Computed values

At the DFT-r2SCAN level, GdFe2B2 (I4/mmm, No. 139) shows a unit cell volume (10 atoms) of 125.1 Å³.

According to DFT-r2SCAN, MgGa2SiN4 (I-42m, No. 121) has a cell volume (Z = 2) of 175.2 Å³.

According to BEEF-vdW, NiAl2Se4 (C2/m, No. 12) (remark: not the ground state; doubtful) has a volume of the unit cell (14 atoms) of 276.2 Å³.

At the DFT-PBE level, B20 PtAl (P213, No. 198) shows a cell volume of 119.2 Å³ and a number of atoms in the cell of 8.

At the r2SCAN+D3(BJ) level, Ga5As4Sb (Imm2, No. 44) shows a unit cell volume of 470.7 Å³, a number of formula units Z of 2 and a volume per atom of 23.53 Å³.

At the SevenNet-l3i5 (machine-learned potential) level, niobium phosphide (NbP) (P63/mmc, No. 194) shows a unit cell volume of 78.22 Å³ and a number of atoms in the cell of 4.

At the MACE-MPA-0 (machine-learned potential) level, Ru7Rh (P-6m2, No. 187) shows a cell volume V (8 atoms) of 111.2 Å³.

According to PBE+D3(BJ), MoVS4 (P-6m2, No. 187) has a unit cell volume of 101.1 Å³ and a number of atoms in the cell of 6.